Task: estimate the DFT (r2SCAN) result for Ba₂AgF₈(112) (space group Immm) (top layer F, then Ba).
Answer: out-of-plane displacement of outer fluorine atoms (positive away from the slab centre) 0.23 angstrom

Q: What does r2SCAN+U give for orthorhombic lanthanum orthoferrite(001) (space group Pnma) (top layer 2 O, then O)?
A: The out-of-plane displacement of outer oxygen atoms (positive away from the slab centre) is -0.30 angstrom.